r²SCAN+U+rVV10 predicts that the (10-17) surface of molysite (FeCl3) (space group R-3) (ending in Cl over Fe) has an E − E_VBM of occupied surface states of 0.19 eV and a directionally averaged tensile surface stress of 0.0 N/m.
r²SCAN+rVV10 gives Rb2HoPuTe4 (space group P2/m) a hole mass 4° off the a-axis of 0.52 m_0, an effective hole mass parallel to b of 2.2 m_0 and a hole effective mass m_h* at 4° from the (001) normal of 6.4 m_0.
HSE06 gives MgZn₂Rh₄Ti (space group P4/mmm, no. 123) (on the lattice of TiRh4Zn2Al) a calculated E_g of 0.00 eV.
r²SCAN gives AuCu₄Ca₂Ge₃ (space group P-4m2, no. 115) an interband imaginary permittivity ε″ at 3 eV of 7.3 and an interband imaginary permittivity ε″ at 5 eV of 6.2.
r²SCAN+rVV10 predicts that Pm-3m NiAl(110) on P42/mnm TiO2(100), fit 2 has a smallest cross-interface atomic separation of 1.86 angstrom and an interfacial dipole of -0.563 eV.
r²SCAN with HSE06 band edges gives Cr substituting for W in russellite bismuth tungstate an E(-3/-4) - E_VBM of 3.11 eV.
r²SCAN gives RuCdAc₂O₆ (space group P2₁/c, no. 14) a magnetic moment per atom of 0.20 Bohr magnetons per atom.
r²SCAN shifted to the HSE06 gap predicts that Sr2Ac3PaN6 (space group C2/m) has a refractive index extrapolated to infinite wavelength of 2.63, an optical dielectric constant of 6.93, a RI at 589 nm of 2.89, a Δn (long-wavelength limit) of 0.087, an optical birefringence at 589 nm of 0.237 and an energy at which direct absorption first reaches 1 per micrometre of 1.77 eV.
r²SCAN gives LaRuZnGa2 (space group P4/mmm) an average QTAIM atomic volume of La of 25.3 Å3, an average QTAIM atomic volume of Ru of 21.1 Å3, an average QTAIM atomic volume of Zn of 18.7 Å3 and an average QTAIM atomic volume of Ga of 20.5 Å3.
r²SCAN gives ReSrBaN₃ (space group P6₃/mmc, no. 194) a main component V_zz of the EFG tensor at Ba of 4.32 ×10²¹ V/m², an electric field gradient asymmetry η at the barium nucleus of 0.00, a magnitude of e²qQ/h at the Ba site of 24.6 MHz, a highest ν_NQR(Ba) of 12.3 MHz, a main component V_zz of the EFG tensor at Sr of -9.88 ×10²¹ V/m² and an electric field gradient asymmetry η at the strontium nucleus of 0.00.
r²SCAN+U+rVV10 gives FeGaCl5 (space group C2/c) a ΔE_f of -1.25 eV atom⁻¹.
r²SCAN+rVV10 predicts that SnCsI₂Br perovskite (space group P4/mmm, no. 123) has a DOS at the Fermi level (SOC included) of 0.001 per eV per atom.